First-principles data

| Compound | Symmetry | Method | Result |
|---|---|---|---|
| cubic SnFe4Ta | F-43m | r2SCAN | unit cell volume 335.3 Å³; number of atoms in the cell 24 |
| Ba2CoB2O6 | R-3m | SevenNet-0 (machine-learned potential) | cell volume (hexagonal axes) 430.2 Å³; number of atoms in the cell 33 |
| tetragonal Sn2Si3Ge5 | I-4m2 | rev-vdW-DF2 | cell volume V 501.1 Å³; number of formula units Z 2 |
| AlB2-type TiB2 | - | r2SCAN | volume of the unit cell (3 atoms) 25.53 Å³; volume per atom 8.510 Å³ |